DFT results

When Ti<sub>8</sub>MoWNi<sub>6</sub> in I4/mmm, No. 139 is calculated with DFT-PBEsol, the unit cell volume is 437.6 Å³ and the number of formula units Z is 2. We ran DFT-r2SCAN on PbZr2O2 in I4/mmm and found that its unit cell volume (Z = 2) is 163.1 Å³. When ZrSiS in P4/nmm, No. 129 is calculated with DFT-r2SCAN, the unit cell volume is 102.6 Å³ and the number of atoms in the cell is 6. We ran DFT-r2SCAN on ZnTiF<sub>6</sub> in P-31c, No. 163 and found that its unit cell volume is 196.1 Å³, its number of formula units Z is 2 and its volume per atom is 12.25 Å³. When Ba<sub>2</sub>Lu<sub>2</sub>S<sub>5</sub> in Amm2, No. 38 is calculated with r²SCAN+rVV10, the unit cell volume is 954.4 Å³ and the number of formula units Z is 4. We ran PBE+D3(BJ) on zinc blende CdS and found that its unit cell volume (8 atoms) is 204.6 Å³. We ran DFT-r2SCAN on CuMnNbS<sub>4</sub> in Imma, No. 74 and found that its unit cell volume is 516.0 Å³, its number of atoms in the cell is 28 and its volume per atom is 18.43 Å³. When MgNb<sub>2</sub>B<sub>5</sub> in Cmcm, No. 63 is calculated with DFT-PBE, the unit cell volume is 314.9 Å³, the number of formula units Z is 4 and the volume per atom is 9.840 Å³. When In2GaAlN4 in R3m is calculated with DFT-PBEsol, the unit cell volume (hexagonal axes) is 315.4 Å³, the number of atoms in the cell is 24 and the volume per atom is 13.14 Å³. When AgHSe in Aem2, No. 39 is calculated with DFT (LDA), the unit cell volume (Z = 4) is 221.9 Å³ and the volume per atom is 18.49 Å³. When InVO<sub>4</sub>-III is calculated with DFT-PBEsol, the unit cell volume is 323.9 Å³ and the number of atoms in the cell is 24. We ran DFT-PBEsol on MgHgZn<sub>2</sub>TeSe<sub>3</sub> in P1, No. 1 and found that its unit cell volume (8 atoms) is 209.7 Å³ and its volume per atom is 26.22 Å³. When Ti2Ta3 in C2/m is calculated with DFT-r2SCAN, the unit cell volume (10 atoms) is 177.0 Å³. When Ta<sub>3</sub>Au<sub>2</sub>N<sub>2</sub> in P6<sub>3</sub>/mmc, No. 194 is calculated with DFT-r2SCAN, the unit cell volume (Z = 2) is 191.7 Å³. We ran DFT (LDA) on Sr<sub>3</sub>SSe<sub>2</sub> in P-3m1, No. 164 and found that its unit cell volume (Z = 1) is 166.8 Å³. We ran DFT-PBE on PtAu in P4/mmm, No. 123 and found that its unit cell volume is 33.58 Å³ and its number of atoms in the cell is 2. When IrGe in Pnma is calculated with B3LYP, the unit cell volume (Z = 4) is 130.6 Å³ and the volume per atom is 16.33 Å³. When Mg<sub>2</sub>Zn<sub>2</sub>STe<sub>3</sub> in Pm, No. 6 is calculated with PET-OMAD-S (machine-learned potential), the unit cell volume is 223.4 Å³ and the number of formula units Z is 1. We ran DFT-PBEsol on ZrGeSi<sub>2</sub>O<sub>8</sub> in P3m1, No. 156 and found that its unit cell volume is 249.7 Å³, its number of atoms in the cell is 12 and its volume per atom is 20.81 Å³. We ran PBE+D3(BJ) on VPt3Se8 in P2/m and found that its unit cell volume is 240.5 Å³, its number of formula units Z is 1 and its volume per atom is 20.05 Å³. When CaAlNbO<sub>5</sub> in Cc, No. 9 is calculated with PBE0, the unit cell volume is 403.5 Å³ and the number of atoms in the cell is 32. When YAsO<sub>3</sub> in P2<sub>1</sub>/c, No. 14 is calculated with r²SCAN+rVV10, the unit cell volume (Z = 4) is 289.0 Å³ and the volume per atom is 14.45 Å³. We ran MACE-MPA-0 (machine-learned potential) on Ba7ScBi2O2 in I4/mmm and found that its unit cell volume is 923.7 Å³ and its number of atoms in the cell is 24. We ran rVV10 on Ti<sub>7</sub>Ge in Pm-3, No. 200 and found that its unit cell volume is 135.4 Å³ and its number of formula units Z is 1. When Ti<sub>6</sub>CuGa<sub>2</sub> in P-62m, No. 189 is calculated with DFT-PBEsol, the unit cell volume is 141.3 Å³ and the number of atoms in the cell is 9. We ran PET-OMAD-S (machine-learned potential) on Pt<sub>2</sub>Te<sub>3</sub>Se in Pmc2<sub>1</sub>, No. 26 and found that its unit cell volume is 281.5 Å³ and its number of formula units Z is 2. We ran HSE12 on MgIn<sub>2</sub>SnN<sub>4</sub> in I-42m, No. 121 and found that its unit cell volume is 232.9 Å³ and its number of atoms in the cell is 16. When Cu3Au-type CrPt<sub>3</sub> is calculated with MS2, the unit cell volume (Z = 1) is 57.60 Å³ and the volume per atom is 14.40 Å³. When YIr<sub>3</sub>Ge<sub>2</sub> in P6/mmm, No. 191 is calculated with DFT-r2SCAN, the unit cell volume (Z = 1) is 102.2 Å³. When RbMgAgTe2 in I-4m2 is calculated with TM, the unit cell volume (10 atoms) is 306.9 Å³ and the volume per atom is 30.69 Å³. We ran DFT (LDA) on SnSi<sub>2</sub> in I-4m2, No. 119 and found that its unit cell volume (12 atoms) is 286.3 Å³. When Cu8Ge in I4/mmm is calculated with DFT-r2SCAN, the unit cell volume (Z = 2) is 213.1 Å³.